DFT (PBEsol) gives the (100) surface of UFe2Si2 [I4/mmm] (3.9 Å film) a geometric slab thickness excluding atomic radii of 3.116 Å.